PBEsol run on inverse spinel TiMg₂O₄ in Imma, no. 74 finished: volume of the conventional unit cell (28 atoms) = 299.4 Å³, volume per atom = 10.69 Å³
r2SCANh run on GaHoO₃ in P6₃cm, no. 185 finished: unit-cell volume = 360.9 Å³, number of atoms in the cell = 30
r2SCAN run on HfRh in Immm finished: unit cell volume = 210.8 Å³, number of atoms in the cell = 12
revTPSS run on AuI in P4₂/ncm, no. 138 finished: unit cell volume (Z = 4) = 266.5 Å³
r2SCAN+rVV10 run on Ga₈Ni₃CoY₄ in Cm, no. 8 finished: unit-cell volume = 542.6 Å³, number of atoms in the cell = 32
r2SCAN run on Sn₂La₅Ge₂ in Cmce, no. 64 finished: unit cell volume (36 atoms) = 1132 Å³
r2SCAN run on Al₃Ni in Cmcm, no. 63 finished: unit cell volume (16 atoms) = 230.9 Å³, volume per atom = 14.43 Å³
SevenNet-0 (machine-learned potential) run on NaAg₂AsSe₄ in I4̄, no. 82 finished: unit-cell volume (16 atoms) = 454.9 Å³
PET-OMat-S (machine-learned potential) run on InFeMn₂ in F4̄3m, no. 216 (remark: not the ground state) finished: volume of the unit cell (16 atoms) = 227.3 Å³, volume per atom = 14.21 Å³
PET-MAD-S 1.6 (machine-learned potential) run on ordered Sn₀.₂₅Si₀.₇₅ in P3m1, no. 156 finished: unit cell volume = 94.26 Å³, number of atoms in the cell = 4
r2SCAN+rVV10 run on PdHg₂Tl₂Cl₈ in C2/m, no. 12 finished: conventional cell volume = 678.6 Å³, number of atoms in the cell = 26
RPBE run on Si₂Ni in Fm3̄m, no. 225 finished: unit cell volume (12 atoms) = 164.8 Å³
LDA run on Janus SnSSe finished: unit cell volume = 70.02 Å³, number of atoms in the cell = 3
MACE-MPA-0 (machine-learned potential) run on CdZn₂Co₂La₄ in P2/m, no. 10 finished: cell volume = 220.3 Å³, number of formula units Z = 1, volume per atom = 24.48 Å³
HSE06 run on SnNiO₃ in R3̄, no. 148 finished: unit cell volume (hexagonal axes) = 333.1 Å³, number of atoms in the cell = 30
PET-OMAD-S (machine-learned potential) run on In3Al3P5As in P3m1 finished: cell volume (12 atoms) = 279.0 Å³
rSCAN run on BiSnCuAg in P3m1, no. 156 finished: unit cell volume = 89.81 Å³, number of formula units Z = 1, volume per atom = 22.45 Å³
HSE06 run on HfNiAc₂SbAsF₄ in P3m1, no. 156 finished: unit cell volume (Z = 1) = 184.9 Å³
PBEsol run on PdPt₃ in Cmmm, no. 65 finished: conventional cell volume (Z = 2) = 119.0 Å³
r2SCAN+U run on PuLa₃O₆ in R3̄, no. 148 finished: volume of the unit cell (hexagonal axes, 60 atoms) = 1086 Å³, volume per atom = 18.10 Å³
r2SCAN run on SnCsTe₂S in P1, no. 1 finished: cell volume = 398.3 Å³, number of formula units Z = 2
rVV10 run on Sn₃Se₄Te₂ in P3̄m1, no. 164 finished: cell volume V (Z = 1) = 258.3 Å³
r2SCAN run on CuK₂XeO₆ in C2/m, no. 12 finished: volume of the unit cell = 379.2 Å³, number of formula units Z = 2
r2SCAN+U+rVV10 run on V₄Ti₂O₉ in P3̄c1, no. 165 finished: unit cell volume = 306.6 Å³, number of atoms in the cell = 30
HISS run on Ni₃V in Fmmm, no. 69 finished: unit-cell volume (Z = 4) = 169.3 Å³, volume per atom = 10.58 Å³
LDA run on HgTeS₂ in C2/m, no. 12 (remark: doubtful: it relaxed to a cell whose proportions differ from the given one's by over 8%) finished: cell volume V (Z = 2) = 186.3 Å³, volume per atom = 23.29 Å³
HSEsol run on ordered Sn₀.₅Ge₀.₅O₂ in Cmmm, no. 65 finished: unit-cell volume (12 atoms) = 124.8 Å³, volume per atom = 10.40 Å³
PBE run on Pb2BiTaO6 in Fm-3m finished: volume of the conventional unit cell (40 atoms) = 634.9 Å³, volume per atom = 15.87 Å³
PET-OMat-S (machine-learned potential) run on Ga₄InP₂N₂Sb in Cm, no. 8 finished: unit cell volume = 381.8 Å³, number of formula units Z = 2, volume per atom = 19.09 Å³
HSE06+D3 run on CH₂Br₂ in C2/c, no. 15 finished: unit cell volume (Z = 8) = 796.9 Å³, volume per atom = 19.92 Å³
r2SCAN run on AlB2-type YB₂ in P6/mmm, no. 191 finished: cell volume V (Z = 1) = 36.42 Å³
rVV10 run on Bi₃SbP₄S₄ in P1, no. 1 finished: volume of the conventional unit cell (Z = 1) = 327.6 Å³